Calculated properties

defect pyrochlore TlTaO3, temperature: 1200 by PET-MAD corrected by r²SCAN, by classical dynamics at 300 K -> coefficient of linear thermal expansion (CLTE) at 300 K from MD simulations using a DFT-corrected machine-learning potential 8.1 ×10⁻⁶ K⁻¹